DFT results

- VB2O4 [C2/c]: HSE06 sizes of the largest moments within atomic spheres (V) 2.19 μB
- PtBa3S2 [Immm, no. 71]: r2SCAN+rVV10 rms displacement along one axis at 0 K (Ba) 0.040 Å, rms displacement along one axis at 0 K (Pt) 0.040 Å, rms displacement along one axis at 0 K (S) 0.057 Å
- CdCu2O4 [I41/a, no. 88]: r2SCAN calculated band gap 0.6 eV
- Rh5NiMg4 [P4/mmm, no. 123]: r2SCAN width of hyperbolic range 0.00 eV, mean interband ε2 from 800 to 2500 nm 35
- PdCo [Pmma, no. 51]: r2SCAN with spin–orbit coupling orbital moments (spins along c, Co) 0.085 μB, orbital moments (spins along b, Co) 0.087 μB
- Al2Rh [I4/mmm, no. 139]: r2SCAN colour CIELAB (L*) 71, colour CIELAB (a*) 4, colour CIELAB (b*) -1, colour CIELAB (C*) 4
- LaNaRb2Br6 [P21/c, no. 14]: r2SCAN+rVV10 energy of formation -2.1 eV/atom
- Sc4AuSe3 [P2/c, no. 13]: r2SCAN nearest neighbours (Au–Sc) 2.72 Å, nearest neighbours (Sc–Se) 2.73 Å